| compound | symmetry | system | functional | remark | result |
|---|---|---|---|---|---|
| ZnTiNb2O8 | P2 | T = 300 K | DFT (r2SCAN) | - | median speed of the phonons responsible for heat conduction along the hardest heat-flow direction 2.0 km s⁻¹; median lifetime of heat-carrying phonons along the direction of lowest thermal conductivity 4.7 ps |
| Cu5AgZn2 | Amm2 | - | DFT (r2SCAN) | - | bare Drude plasma energy 8.26 eV; smallest principal Drude plasma energy ħω_p 7.64 eV; energy of the lowest-lying plasmon 11.12 eV; plasmonic quality factor −ε1/ε2 at 633 nm 2.6; solar absorptance αs (opaque) 18 %; visible light transmission (VLT) through a 10 nm film 39 % |
| FePO4 | Cmcm | - | r²SCAN+U | - | B/G ratio 1.52; longitudinal wave speed cL 7.35 km s⁻¹; shear sound velocity 4.35 km s⁻¹; Debye sound velocity vD 4.82 km s⁻¹; Debye temperature 648 K; glass limit of κ_lat 1.8 W m-1 K-1 |
| Sr2CuAl2 | Immm | - | DFT (r2SCAN) | - | energy width ΔE of the hyperbolic window 0.00 eV; absorptive part ε2 of the interband dielectric function averaged from 800 to 2500 nm 29 |
| MgCdSeS | Pmm2 | -0.75% (001) biaxial strain | HLE17 | - | calculated E_gap 1.54 eV |
| proustite Ag3AsS3 | - | electron transport | HSE06 + spin-orbit coupling | - | maximum power factor per unit relaxation time (PF/τ) at room temperature 14 ×10¹⁰ W/(m K² s); maximum power factor per unit relaxation time (PF/τ) at 600 K 37 ×10¹⁰ W/(m K² s); maximum power factor per unit relaxation time (PF/τ) at 900 K 53 ×10¹⁰ W/(m K² s) |
| LiFeCl6 | P-1 | in the LiRuCl6 lattice | PBEsol+DMFT | - | largest screened d-shell local moment in the paramagnetic phase 3.170 μB; largest instantaneous d-shell magnetic moment 3.403 μB |
| Ta2Pt3Se4S4 | Pbam | - | r²SCAN+rVV10 | - | modulus of rigidity 28 GPa; Young's modulus E 70 GPa |
| CsBe2UCl8 | R-3 | - | r²SCAN+U | - | energy above the convex hull 44 meV per atom; density ρ 3.38 g cm⁻³ |
| ZrMn3Rh4Ga2 | R-3m | - | DFT (r2SCAN) | - | density ρ 9.15 g cm⁻³; E_hull (compound itself excluded from the hull) 24 meV per atom; crystal binding energy relative to isolated atoms 4.93 eV per atom; N(EF) 0.59 per eV per atom |
| stannite Cu2CdSnS4 | - | Cu-on-Sn antisite defect (Cu_{Sn}), optimal growth conditions for forming the defect | r²SCAN with HSE06 band edges | - | formation energy (charge -3, Fermi level at VBM) 4.96 eV |
| Ba2NiPtRu2Ge4 | P-4m2 | +0.75% (001) biaxial strain | DFT (r2SCAN) | doubtful | elastic strain energy 1.072 meV per atom |
| Pt5CuAg2 | I4/mmm | - | DFT (r2SCAN) | - | Pt 5d orbital occupancy per atom 9.0; occupied Pt 5d band centre relative to EF -3.14 eV; Cu 3d orbital occupancy per atom 9.8; occupied Cu 3d band centre relative to EF -2.22 eV; Ag 4d orbital occupancy per atom 9.8; occupied Ag 4d band centre relative to EF -4.43 eV |
| NaPb2PuCl8 | P2/m | - | hybrid DFT (HSE06) | - | calculated min. direct gap 3.45 eV |
| Pmc21 AlGaN2(010) [wurtzite (10-10)]/P3121 Se(10-10) junction | - | - | r²SCAN+rVV10 | - | ideal work of separation (W_sep) 0.624 J m⁻²; shortest interatomic distance across the interface 1.89 Å; potential step due to the interface dipole -0.374 eV |
| P21/m Ir4Si5(001)/Fm-3m Au(110) junction, fit 4 | - | - | r²SCAN+rVV10 | - | ideal work of separation (W_sep) 2.62 J m⁻²; shortest interatomic distance across the interface 2.33 Å; contact potential difference V_CPD -0.649 eV |
| (001) ZnAs2 surface | P43212 | t_film = 9.7 Å | SCAN+rVV10 | - | surface ionization energy 4.94 eV |
| BeMgZn2S4 | P-42m | (100)-plane biaxial strain: -1.5%, cell clamped out of plane | DFT (r2SCAN) | - | lowest Γ-point phonon frequency excluding acoustic modes (imaginary reported as negative) 92.88 cm⁻¹; mean high-frequency relative permittivity 4.906; isotropically averaged refractive index n(λ → ∞) 2.215 |
| La2RuPt3P4 | P-4m2 | Sc incorporated on the La sublattice (Sc_{La}), 1 out of 8 | DFT-PBEsol | - | substitution energy 1.39 eV |
| Co2RhS4 | Imma | - | DFT (r2SCAN) | - | bulk modulus B 106 GPa |
| VCrP | P-62m | - | DFT (r2SCAN) | - | magnetic moment 0.00 μB/atom |
| Ca2SnSe4 | Pbam | - | r²SCAN+rVV10 | - | average electron effective mass 0.29 m0 |
| Cs2Sr2IrO6 | C2/m | - | r²SCAN shifted to the HSE06 gap | - | refractive index extrapolated to infinite wavelength 2.03; optical dielectric constant 4.14; n at 589 nm 2.23; birefringence in the long-wavelength limit 0.071; refractive-index anisotropy at 589 nm 0.137; energy at which direct absorption first reaches 1 per micrometre 2.43 eV |
| orthorhombic SiAs2 | Pbam | T = 300 K | r²SCAN+rVV10 | - | cubic force at classical thermal amplitudes (% of harmonic) 14; four-phonon percentage of the total scattering rate of heat-carrying phonons 7; coherences' conductivity κC as a percentage of total lattice thermal conductivity 0.00 |
| SrInAsO | P63mc | - | HSE06 + spin-orbit coupling | - | σ/τ at zero doping and T = 900 K 0.00015 ×10¹⁸ per Ω m s |
| BaSrAuGe2Si | Fmmm | - | DFT (r2SCAN) | - | zz component of the Si electric-field-gradient tensor in its principal axis system -2.24 ×10²¹ V/m²; EFG asymmetry (Si) 0.90 |
| melt-quenched amorphous Si:H (26 at.% H, ρ = 2.272 g/cm³) | - | - | r²SCAN+rVV10 | a learned potential made the glass | pressure P 5.8 GPa |
| Ni4Al | Imma | - | DFT (r2SCAN) | - | DOS near EF (about ±0.2 eV) 0.695 states/eV per atom; spin polarization ratio near the Fermi energy -43.16 %; highest spin magnetic moment among all atomic sites 0.449 μB |
| Rb3CeAc2S6 | C2/m | - | r²SCAN+rVV10 shifted to the HSE06 gap | - | refractive index extrapolated to infinite wavelength 1.94; optical dielectric constant 3.77; n at 589 nm 1.99; birefringence in the long-wavelength limit 0.075; refractive-index anisotropy at 589 nm 0.085; V-number 30 |
| Mg6Rh5Bi | Immm | - | DFT (r2SCAN) | - | ε1 at 633 nm -11; Im(ε) at 633 nm 17 |
| Li2CeN2 | P-3m1 | at 300 K | DFT (r2SCAN) | - | phonon frequency below which 50% of the heat is carried for a grain size of 100 nm 98 cm⁻¹; phonon frequency below which 90% of the heat is carried for a grain size of 100 nm 186 cm⁻¹ |
| Y5Sb3F | P63/mcm | - | DFT (r2SCAN) | - | F 2p orbital occupancy per atom 5.6; occupied F 2p band centre relative to EF -7.86 eV |